| compound | space group | case | method | remark | result |
|---|---|---|---|---|---|
| cubic ZnTe(100) covered by cubic HoTe(100) | - | - | r²SCAN+rVV10 | - | smallest cross-interface atomic separation 2.90 Å; interface dipole potential step ΔV -0.440 eV |
| strontium triarsenide | C2/m | start: HSE06 | G0W0 from HSE06 with spin-orbit coupling | - | G₀W₀ margin of the topological class 0.10 eV; E_inv (G0W0, negative for inverted bands) -0.10 eV; lasting inversion energy from one-shot GW -0.10 eV |
| potassium lanthanum tetraphosphate | P21 | - | DFT (r2SCAN) | signs depend on the cell's orientation | NLO coefficient d23 -0.37 pm/V; NLO coefficient d22 0.29 pm/V; NLO coefficient d16 -0.08 pm/V; NLO coefficient d14 0.04 pm/V |
| RbMn(SO4)2 | C2/m | - | r²SCAN+U | - | maximum sphere-projected spin moment 3.45 μB |
| La2MgAl | P4/mmm | - | DFT (r2SCAN) | - | bulk modulus B 40 GPa |
| MgCd2HgSe4 | I-42m | - | HLE17 | - | hole eff. mass (directional harmonic avg.) 0.384 mₑ |
| orthorhombic Ca2Si | Pnma | Y on Ca's site, site 4c at 0.15 0.25 0.58, in the growth that favours it most | r²SCAN with HSE06 band edges | further charges may be stable | defect formation energy ΔH_D,q (q = +1, E_F = E_V) -0.39 eV; defect formation energy ΔH_D,q (q = 0, E_F = E_V) 0.31 eV |
| indium(I) selenide | I41/amd | - | r²SCAN+rVV10 | - | In 5s projected DOS at the Fermi level (states/eV per In atom) 0.073; In 5p projected DOS at the Fermi level (states/eV per In atom) 0.14; Se 4p projected DOS at the Fermi level (states/eV per Se atom) 0.23 |
| RbBaPS4(100) | Pnma | outermost layer RbS2, subsurface Ba | r²SCAN+rVV10 | - | vertical relaxation of surface rubidium (negative towards the centre of the slab) -0.29 Å; vertical relaxation of surface sulfur (negative towards the centre of the slab) 0.02 Å |
| diiron arsenide(101) | P4/nmm | outermost layer Fe, subsurface Fe and As | DFT (r2SCAN) | - | WF 4.61 eV |
| BaZnB2O5 | C2 | - | DFT (r2SCAN) | - | mass density 4.27 g/cm3; E_compound − E_competing phases 9 meV/atom; atomisation energy per atom 5.96 eV/atom |
| Cu2PdAlSe4 | I-42m | - | DFT (r2SCAN) | - | unscreened free-carrier plasma energy ħω_p 2.98 eV; minimum Drude plasma frequency over polarization directions 2.78 eV; lowest bulk plasmon energy 2.20 eV; photon-energy span of the clear window above the plasmon 0.05 eV; localised surface plasmon Q factor (−ε_1/ε_2) for 633 nm light 1.4; percentage of solar radiation absorbed by an opaque slab 49 % |